Simulation summary

Q: What does r2SCAN+U give for Li₃CrF₆ in R3, #146 (remark: the magnetic order is undecided)?
A: The total magnetic moment per formula unit is 3.0 μB.

Task: estimate the r2SCAN meta-GGA result for Y₄CuTe₄ in Pnma, #62.
Answer: total magnetic moment per formula unit 0.00 μB

Q: What does HSE06 hybrid DFT give for Hf₂GeO₆ in C2/c, #15?
A: The total magnetic moment per formula unit is 0.00 μB.

Q: What does r2SCAN+rVV10 give for CoGa₇Sb₈ in F4̄3m, #216?
A: The total magnetic moment per formula unit is 2.01 μB.

Task: estimate the r2SCAN meta-GGA result for TcBe₂ in P6₃/mmc, #194.
Answer: total magnetic moment per formula unit 0.00 μB

Q: What does mBEEF give for CuAl2-type FeSn₂ (remark: not the ground state)?
A: The total magnetic moment per formula unit is 2.11 μB.

Q: What does DFT (PBEsol) give for Cs₂ZrF₆ in P3̄m1, #164?
A: The total magnetic moment per formula unit is 0.00 μB.

Q: What does r2SCAN meta-GGA give for NbFe₃Ni₁₂ in P4/mmm, #123?
A: The total magnetic moment per formula unit is 0.00 μB.

Q: What does r2SCAN meta-GGA give for NaIn₂Sb in P2₁2₁2₁, #19?
A: The total magnetic moment per formula unit is 0.00 μB.

Task: estimate the r2SCAN meta-GGA result for Pt₂Ni in I4/mmm, #139.
Answer: total magnetic moment per formula unit 1.73 μB

Task: estimate the r2SCAN meta-GGA result for GdMnB₂ in Pnma, #62.
Answer: total magnetic moment per formula unit 4.90 μB

Q: What does r2SCAN meta-GGA give for Li₂BeC₃ in Pmma, #51?
A: The total magnetic moment per formula unit is 0.00 μB.

Q: What does DFT-LDA give for Co₆PtNi in Pmm2, #25 (remark: another spin order may be lower)?
A: The total magnetic moment per formula unit is 10.70 μB.

Task: estimate the r2SCAN meta-GGA result for SiB₆O₁₁ in C2, #5.
Answer: total magnetic moment per formula unit 0.00 μB

Q: What does LDA+SOC give for PuPd₂Si₂ in I4/mmm, #139?
A: The total magnetic moment per formula unit is 0.00 μB.

Q: What does r2SCAN meta-GGA give for PbW3O9 in Amm2?
A: The total magnetic moment per formula unit is 0.00 μB.

Task: estimate the r2SCAN meta-GGA result for PuIn in P4/mmm, #123.
Answer: total magnetic moment per formula unit 0.00 μB

Q: What does HSE06 hybrid DFT give for MgY₂CrB in P4/mmm, #123 (remark: another spin order may be lower)?
A: The total magnetic moment per formula unit is 2.95 μB.

Q: What does DFT (PBE) give for CoRh in P6̄m2, #187?
A: The total magnetic moment per formula unit is 2.52 μB.

Task: estimate the DFT (PBE) result for Hf2Fe3Si in P63/mmc.
Answer: total magnetic moment per formula unit 3.99 μB

Task: estimate the DFT (PBEsol) result for Cs₂Eu₂PAs in P4mm, #99 (remark: another spin order may be lower).
Answer: total magnetic moment per formula unit 14.00 μB

Task: estimate the r2SCAN+rVV10 result for Cs₃RbH₂ in R3̄m, #166.
Answer: total magnetic moment per formula unit 0.00 μB

Q: What does vdW-DF2 give for potassium blue bronze (K₃Mo₁₀O₃₀)?
A: The total magnetic moment per formula unit is 0.00 μB.

Task: estimate the DFT-LDA result for Co₉InSn₂ in P3̄m1, #164 (remark: another spin order may be lower).
Answer: total magnetic moment per formula unit 10.86 μB